Computed values

## Nd₃Tb(PO₄)₄ (Cm)
DFT (r2SCAN) results
electron density of states mass: 5.9 m_e
effective density of conduction states at 300 K: 3.6e+20 per cm³
distance to the next conduction band: 0.14 eV
hole mass: 3.8 m_e
hole density of states mass: 4.9 m_e
effective density of valence states at 300 K: 2.7e+20 per cm³

## Cs₂Pb₃F₈ (C2/m)
DFT (r2SCAN) results
electron density of states mass: 0.74 m_e
effective density of conduction states at 300 K: 1.6e+19 per cm³
distance to the next conduction band: 1.47 eV
hole mass: 3.9 m_e
hole density of states mass: 7.0 m_e
effective density of valence states at 300 K: 4.7e+20 per cm³

## C₁₀H₁₁N₃OS (P-1)
r²SCAN+rVV10 results
electron density of states mass: 10 m_e
effective density of conduction states at 300 K: 8.3e+20 per cm³
distance to the next conduction band: 0.39 eV
hole mass: 19 m_e
hole density of states mass: 16 m_e
effective density of valence states at 300 K: 1.6e+21 per cm³

## TbErCu₂O₄ (P-3m1)
DFT (r2SCAN) results
electron density of states mass: 1.9 m_e
effective density of conduction states at 300 K: 6.4e+19 per cm³
distance to the next conduction band: 0.51 eV
hole mass: 3.4 m_e
hole density of states mass: 14 m_e
effective density of valence states at 300 K: 1.2e+21 per cm³

## Pa₃IBr₇ (P3m1)
r²SCAN+rVV10 results
electron density of states mass: 15 m_e
effective density of conduction states at 300 K: 1.4e+21 per cm³
distance to the next conduction band of its spin: 0.00 eV
distance to the conduction bottom of the other spin: 0.10 eV
hole mass: 2.9 m_e
hole density of states mass: 3.0 m_e

## NaAgMnI4 (I-4)
r²SCAN+U+rVV10 results
electron density of states mass: 0.19 m_e
effective density of conduction states at 300 K: 2e+18 per cm³
distance to the next conduction band of its spin: 1.22 eV
distance to the conduction bottom of the other spin: 0.22 eV
hole mass: 1.7 m_e
hole density of states mass: 2.2 m_e

## TiTaO₄ (I4₁md)
r²SCAN+U results
electron density of states mass: 3.1 m_e
effective density of conduction states at 300 K: 1.4e+20 per cm³
distance to the next conduction band of its spin: 0.01 eV
hole mass: 4.8 m_e
hole density of states mass: 13 m_e
effective density of valence states at 300 K: 1.1e+21 per cm³

## NaTlSn2F6 (R3)
r²SCAN+rVV10 results
electron density of states mass: 3.7 m_e
effective density of conduction states at 300 K: 1.8e+20 per cm³
distance to the next conduction band: 0.50 eV
hole mass: 2.3 m_e
hole density of states mass: 2.3 m_e
effective density of valence states at 300 K: 8.8e+19 per cm³

## Rb₄PtO₂ (R-3m)
r²SCAN+rVV10 results
electron density of states mass: 1.5 m_e
effective density of conduction states at 300 K: 4.4e+19 per cm³
distance to the next conduction band: 1.89 eV
hole mass: 19 m_e
hole density of states mass: 27 m_e
effective density of valence states at 300 K: 3.5e+21 per cm³

## SrLaCuRuO6 (Pc)
DFT (r2SCAN) results
electron density of states mass: 2.0 m_e
effective density of conduction states at 300 K: 7.3e+19 per cm³
distance to the next conduction band of its spin: 0.10 eV
hole mass: 1.0 m_e
hole density of states mass: 3.4 m_e
effective density of valence states at 300 K: 1.6e+20 per cm³

## Ba₃TiSn₂O₉ (P-3m1)
DFT (r2SCAN) results
electron density of states mass: 0.59 m_e
effective density of conduction states at 300 K: 1.1e+19 per cm³
distance to the next conduction band: 0.15 eV
hole mass: 1.9 m_e
hole density of states mass: 6.4 m_e
effective density of valence states at 300 K: 4.1e+20 per cm³

## Na₃HfF₇ (Cm)
DFT (r2SCAN) results
electron density of states mass: 0.63 m_e
effective density of conduction states at 300 K: 1.3e+19 per cm³
distance to the next conduction band: 0.69 eV
hole mass: 7.2 m_e
hole density of states mass: 6.3 m_e
effective density of valence states at 300 K: 3.9e+20 per cm³